Computed values

Calculations on a neutral Ga-on-P antisite (site 2 of 3) in In5GaP3As3 [Pm] (24-atom cell) with DFT (r2SCAN) yield a computed gap between the highest occupied and lowest unoccupied levels of 0.000 eV.
With DFT (PBEsol), we obtain for O substituting for As in IrAsTe [P213] (1 in 8) (remark: doubtful: the moment doesn't fit the electron count, so bands are partly filled on this k-mesh) a computed gap between the highest occupied and lowest unoccupied levels of 0.000 eV.
Calculations on Ge at the Sb position (GeSb) in AuK2Sb [Cmcm] (1 in 8) with GW (G0W0 from r2SCAN) yield a computed gap between the highest occupied and lowest unoccupied levels of 0.812 eV.
With DFT (PBEsol), we obtain for Ir at the Ga position (IrGa) (site 2 of 2) in Ga4CaO7 [C2/c] (1 in 8) a computed gap between the highest occupied and lowest unoccupied levels of 0.361 eV.
Calculations on Li at the In position (LiIn) in InYO3 [P6_3cm] (1 in 6) with DFT (r2SCAN) yield a computed gap between the highest occupied and lowest unoccupied levels of 0.420 eV.
Calculations on neutral antisite Se on the S sublattice (SeS) (site 1 of 5) in ordered MoS1.25Se0.75 [P3m1] (36-atom cell) with GFN1-xTB (tight binding) (remark: doubtful: it relaxed to a cell whose proportions differ from the given one's by over 8%) yield a computed gap between the highest occupied and lowest unoccupied levels of 0.061 eV.
With DFT (PBEsol), we obtain for Al2Ga4In6GeSb11 [Fmm2] a computed gap between the highest occupied and lowest unoccupied levels of 0.000 eV.
Calculations on CaSn3Se4 [Cmmm] with SOGGA yield a computed gap between the highest occupied and lowest unoccupied levels of 0.000 eV.
With DFT (PBEsol), we obtain for a neutral As vacancy (site 2 of 3) in In8As7Sb [I-42m] (32-atom cell) a computed gap between the highest occupied and lowest unoccupied levels of 0.000 eV.
Calculations on Y at the Hf position (YHf) (site 3 of 3) in Zn4RuHf5 [P4/mmm] (4% Y) with DFT (r2SCAN) yield a computed gap between the highest occupied and lowest unoccupied levels of 0.000 eV.
With vdW-DF, we obtain for Mg14CoGe13O42 [R3] a computed gap between the highest occupied and lowest unoccupied levels of 0.229 eV.
With hybrid DFT (HSE06), we obtain for a neutral As vacancy in Nb4AsP3 [Pc] (32-atom cell) (remark: doubtful) a computed gap between the highest occupied and lowest unoccupied levels of 0.000 eV.